First-principles data

r2SCAN+rVV10 shifted to the HSE06 gap run on Rb3S6SmY2 in C2/m finished: n∞ = 2.14, ε_inf = 4.59, index of refraction at 589 nm = 2.24, zero-frequency electronic birefringence Δn(0) = 0.085, optical anisotropy Δn (589 nm) = 0.107, reciprocal dispersive power = 15
r2SCAN shifted to the HSE06 gap run on ordered Hf0.875Zr0.125O2 in I-4m2 finished: n∞ = 2.11, ε_inf = 4.45, index of refraction at 589 nm = 2.14, zero-frequency electronic birefringence Δn(0) = 0.089, optical anisotropy Δn (589 nm) = 0.095, reciprocal dispersive power = 49
r2SCAN+U shifted to the HSE06 gap run on As2Co2O8Sr in P-1 finished: n∞ = 1.81, ε_inf = 3.29, index of refraction at 589 nm = 1.84, zero-frequency electronic birefringence Δn(0) = 0.038, optical anisotropy Δn (589 nm) = 0.041, reciprocal dispersive power = 40
r2SCAN shifted to the HSE06 gap + SOC run on Br5Pb2Rb in I4/mcm finished: n∞ = 2.23, ε_inf = 4.97, index of refraction at 589 nm = 2.36, zero-frequency electronic birefringence Δn(0) = 0.077, optical anisotropy Δn (589 nm) = 0.096, reciprocal dispersive power = 12
r2SCAN shifted to the HSE06 gap run on Cs3Hg2PdF9 in P-3m1 finished: n∞ = 1.74, ε_inf = 3.02, index of refraction at 589 nm = 1.80, zero-frequency electronic birefringence Δn(0) = 0.030, optical anisotropy Δn (589 nm) = 0.056, direct-transition absorption onset at α = 1 × 10⁴ cm⁻¹ = 3.05 eV
r2SCAN+U shifted to the HSE06 gap run on Cl8KRb2U in P2/m finished: n∞ = 1.64, ε_inf = 2.68, index of refraction at 589 nm = 1.81, zero-frequency electronic birefringence Δn(0) = 0.044, optical anisotropy Δn (589 nm) = 0.179, direct-transition absorption onset at α = 1 × 10⁴ cm⁻¹ = 2.13 eV
r2SCAN+U shifted to the HSE06 gap run on BiCr2O8Sb in Cmmm finished: n∞ = 2.26, ε_inf = 5.09, index of refraction at 589 nm = 2.41, zero-frequency electronic birefringence Δn(0) = 0.143, optical anisotropy Δn (589 nm) = 0.127, direct-transition absorption onset at α = 1 × 10⁴ cm⁻¹ = 2.44 eV
r2SCAN+U+rVV10 shifted to the HSE06 gap run on Cl6Cs2IMn in I4/mmm finished: n∞ = 2.22, ε_inf = 4.95, zero-frequency electronic birefringence Δn(0) = 0.207, optical anisotropy Δn (589 nm) = 1.014, direct-transition absorption onset at α = 1 × 10⁴ cm⁻¹ = 1.51 eV, calculated excess of the optical onset over the energy gap = 0.00 eV